DFT results

| Compound | Symmetry | Method | Width of the hyperbolic energy window [eV] | C* | Color coordinate L* | Colour coordinate a* | b* value | Smallest principal value of ħω_p [eV] |
|---|---|---|---|---|---|---|---|---|
| Ti2NbSn | Cmcm | r²SCAN | 0.00 | 4 | 77 | -1 | 4 | 2.88 |
| Y₂In₂Se | R-3m | r²SCAN | 0.00 | 12 | 77 | -3 | 11 | 3.68 |
| Li₂InAl | R-3m | r²SCAN | 0.00 | 4 | 83 | 1 | -4 | 2.51 |
| Fe7Ni | Im-3m | r²SCAN | 0.00 | 4 | 79 | 0.00 | 4 | 5.89 |